Calculations on P63mc GaN(11-20) on Fd-3m C(100) with r2SCAN+rVV10 with HSE06 band edges (remark: this method missed its lab check) yield a conduction offset (film less substrate) of -3.53 eV. In experiments on C on GaN, the Schottky barrier for electrons is 1.24 eV (graphene contact). With r2SCAN+rVV10 with HSE06 band edges, we obtain for F-43m NbFeSb(110) on P63/m Si3N4(11-20) a valence offset (film less substrate) of 1.95 eV and a conduction offset (film less substrate) of -2.58 eV.